Simulation summary

r²SCAN gives the Y-Pt-In compound YPt2In2 [P4/nmm] an energy above hull (E_hull) of 153 meV atom⁻¹, a cohesive energy of 4.85 eV atom⁻¹, a N(EF) of 0.44 per eV per atom, a Sommerfeld parameter γ from the bare DOS at EF of 5.20 mJ/(mol K²), a calculated density of 11.01 g cm⁻³ and a ΔHf (incl. SOC) of -0.777 eV atom⁻¹. r²SCAN predicts that the Ca-Rh-Pd-Ga compound CaRhPdGa2 [I-4m2] has an energy above hull (E_hull) of 8 meV atom⁻¹, a cohesive energy of 4.23 eV atom⁻¹, a N(EF) of 0.37 per eV per atom, a Sommerfeld parameter γ from the bare DOS at EF of 4.40 mJ/(mol K²) and a calculated density of 7.05 g cm⁻³. r²SCAN gives HfZrTi2N4 (hafnium zirconium titanium nitride) [P2/m] an energy above hull (E_hull) of 68 meV atom⁻¹, a cohesive energy of 6.96 eV atom⁻¹, a N(EF) of 0.39 per eV per atom, a Sommerfeld parameter γ from the bare DOS at EF of 7.44 mJ/(mol K²), a calculated density of 8.18 g cm⁻³ and a ΔHf (incl. SOC) of -1.887 eV atom⁻¹. r²SCAN gives ScCu2Ge2 (scandium copper germanide) [I4/mmm] an energy above hull (E_hull) of 43 meV atom⁻¹, a cohesive energy of 4.32 eV atom⁻¹, a N(EF) of 0.21 per eV per atom, a Sommerfeld parameter γ from the bare DOS at EF of 2.45 mJ/(mol K²) and a calculated density of 6.74 g cm⁻³. r²SCAN gives ScCrFe [C2/m] an energy above hull (E_hull) of 126 meV atom⁻¹, a cohesive energy of 4.02 eV atom⁻¹, a N(EF) of 0.66 per eV per atom, a Sommerfeld parameter γ from the bare DOS at EF of 4.71 mJ/(mol K²) and a calculated density of 5.35 g cm⁻³. r²SCAN predicts that AmMgH4 (americium magnesium hydride) [Cmc21] has an energy above hull (E_hull) of 4 meV atom⁻¹, a cohesive energy of 2.65 eV atom⁻¹, a N(EF) of 0.07 per eV per atom, a Sommerfeld parameter γ from the bare DOS at EF of 1.02 mJ/(mol K²), a calculated density of 6.65 g cm⁻³ and a ΔHf (incl. SOC) of -0.417 eV atom⁻¹. r²SCAN+rVV10 gives CaIn2Bi [I-4m2] an energy above hull (E_hull) of 82 meV atom⁻¹, a cohesive energy of 2.93 eV atom⁻¹, a N(EF) of 0.38 per eV per atom, a Sommerfeld parameter γ from the bare DOS at EF of 3.56 mJ/(mol K²), a calculated density of 7.23 g cm⁻³ and a ΔHf (incl. SOC) of -0.415 eV atom⁻¹. r²SCAN predicts that Rb2KCdF6 [P21/c] has an energy above hull (E_hull) of 17 meV atom⁻¹, a cohesive energy of 3.40 eV atom⁻¹, a N(EF) of 0.87 per eV per atom, a Sommerfeld parameter γ from the bare DOS at EF of 20.5 mJ/(mol K²) and a calculated density of 3.81 g cm⁻³. r²SCAN+rVV10 gives InGa2Se4 [P-42m] an energy above hull (E_hull) of 139 meV atom⁻¹, a cohesive energy of 3.34 eV atom⁻¹, a N(EF) of 0.33 per eV per atom, a Sommerfeld parameter γ from the bare DOS at EF of 5.46 mJ/(mol K²) and a calculated density of 4.97 g cm⁻³. r²SCAN gives Ba3Pt2ScO9 (barium platinum scandium oxide) [P-3m1] an energy above hull (E_hull) of 57 meV atom⁻¹, a cohesive energy of 5.34 eV atom⁻¹, a N(EF) of 0.56 per eV per atom, a Sommerfeld parameter γ from the bare DOS at EF of 20.0 mJ/(mol K²), a calculated density of 8.14 g cm⁻³ and a ΔHf (incl. SOC) of -2.226 eV atom⁻¹. r²SCAN predicts that the La-Ni-Al compound LaNi2Al2 [Fddd] has an energy above hull (E_hull) of 76 meV atom⁻¹, a cohesive energy of 4.60 eV atom⁻¹, a N(EF) of 0.63 per eV per atom, a Sommerfeld parameter γ from the bare DOS at EF of 7.45 mJ/(mol K²) and a calculated density of 5.73 g cm⁻³. r²SCAN predicts that SrLaPd4Si4 [P4/mmm] has an energy above hull (E_hull) of 3 meV atom⁻¹, a cohesive energy of 4.94 eV atom⁻¹, a N(EF) of 0.53 per eV per atom, a Sommerfeld parameter γ from the bare DOS at EF of 12.5 mJ/(mol K²) and a calculated density of 6.90 g cm⁻³. r²SCAN gives ScHfSb (scandium hafnium antimonide) [I4/mmm] an energy above hull (E_hull) of 33 meV atom⁻¹, a cohesive energy of 5.05 eV atom⁻¹, a N(EF) of 0.92 per eV per atom, a Sommerfeld parameter γ from the bare DOS at EF of 6.48 mJ/(mol K²), a calculated density of 8.42 g cm⁻³ and a ΔHf (incl. SOC) of -0.738 eV atom⁻¹. r²SCAN gives La2EuSi2 (lanthanum europium silicide) [P4/mbm] an energy above hull (E_hull) of 0.0 meV atom⁻¹, a cohesive energy of 4.58 eV atom⁻¹, a N(EF) of 0.68 per eV per atom, a Sommerfeld parameter γ from the bare DOS at EF of 8.05 mJ/(mol K²) and a calculated density of 5.72 g cm⁻³. r²SCAN gives SrLaB2O6 [C2/c] an energy above hull (E_hull) of 122 meV atom⁻¹, a cohesive energy of 6.43 eV atom⁻¹, a N(EF) of 0.22 per eV per atom, a Sommerfeld parameter γ from the bare DOS at EF of 5.1 mJ/(mol K²) and a calculated density of 4.14 g cm⁻³. r²SCAN predicts that the Sr-Ag-Al compound Sr8Ag2Al [Cm] has an energy above hull (E_hull) of 95 meV atom⁻¹, a cohesive energy of 2.21 eV atom⁻¹, a N(EF) of 0.71 per eV per atom, a Sommerfeld parameter γ from the bare DOS at EF of 18.4 mJ/(mol K²) and a calculated density of 3.41 g cm⁻³. r²SCAN predicts that Y2Sc3Pt2 [C2/m] has an energy above hull (E_hull) of 61 meV atom⁻¹, a cohesive energy of 5.37 eV atom⁻¹, a N(EF) of 1.00 per eV per atom, a Sommerfeld parameter γ from the bare DOS at EF of 16.45 mJ/(mol K²), a calculated density of 7.09 g cm⁻³ and a ΔHf (incl. SOC) of -0.843 eV atom⁻¹. r²SCAN predicts that LiRuPdSi [F-43m] has an energy above hull (E_hull) of 0.0 meV atom⁻¹, a cohesive energy of 4.76 eV atom⁻¹, a N(EF) of 0.28 per eV per atom, a Sommerfeld parameter γ from the bare DOS at EF of 2.64 mJ/(mol K²) and a calculated density of 8.28 g cm⁻³. r²SCAN predicts that Rb2PtNpO6 (rubidium platinum neptunium oxide) [I4/mmm] has an energy above hull (E_hull) of 91 meV atom⁻¹, a cohesive energy of 4.85 eV atom⁻¹, a N(EF) of 0.23 per eV per atom, a Sommerfeld parameter γ from the bare DOS at EF of 5.3 mJ/(mol K²), a calculated density of 6.88 g cm⁻³ and a ΔHf (incl. SOC) of -2.036 eV atom⁻¹. r²SCAN predicts that Rh2Eu3B2N3 [I4/mmm] has an energy above hull (E_hull) of 12 meV atom⁻¹, a cohesive energy of 5.51 eV atom⁻¹, a N(EF) of 1.01 per eV per atom, a Sommerfeld parameter γ from the bare DOS at EF of 23.8 mJ/(mol K²) and a calculated density of 8.56 g cm⁻³. r²SCAN predicts that LaYCu4 [Immm] has an energy above hull (E_hull) of 11 meV atom⁻¹, a cohesive energy of 4.15 eV atom⁻¹, a N(EF) of 0.54 per eV per atom, a Sommerfeld parameter γ from the bare DOS at EF of 7.56 mJ/(mol K²) and a calculated density of 6.88 g cm⁻³. r²SCAN predicts that BaZnSi (barium zinc silicide) [P63/mmc] has an energy above hull (E_hull) of 0.0 meV atom⁻¹, a cohesive energy of 3.19 eV atom⁻¹, a N(EF) of 0.23 per eV per atom, a Sommerfeld parameter γ from the bare DOS at EF of 1.65 mJ/(mol K²) and a calculated density of 4.76 g cm⁻³. r²SCAN gives the La-Cu-Au compound La4Cu2Au5 [P2/m] an energy above hull (E_hull) of 49 meV atom⁻¹, a cohesive energy of 4.39 eV atom⁻¹, a N(EF) of 0.71 per eV per atom, a Sommerfeld parameter γ from the bare DOS at EF of 18.5 mJ/(mol K²), a calculated density of 10.39 g cm⁻³ and a ΔHf (incl. SOC) of -0.708 eV atom⁻¹. r²SCAN gives Li4ZnF7 [Cm] an energy above hull (E_hull) of 77 meV atom⁻¹, a cohesive energy of 3.85 eV atom⁻¹, a N(EF) of 0.22 per eV per atom, a Sommerfeld parameter γ from the bare DOS at EF of 6.1 mJ/(mol K²) and a calculated density of 3.15 g cm⁻³.